Computed values

Pt2ZnGa2Ge in Pnma by revTPSS → unit cell volume (24 atoms) 412.8 Å³
VRuTe3 in R-3 by BEEF-vdW → conventional cell volume (hexagonal axes, Z = 6) 723.2 Å³
LiMgCdF6 in P42nm by r2SCAN meta-GGA → unit cell volume 213.1 Å³, number of atoms in the cell 18
Al6P2AsSb3 in P3m1 by SevenNet-l3i5 (machine-learned potential) → unit-cell volume (Z = 1) 308.2 Å³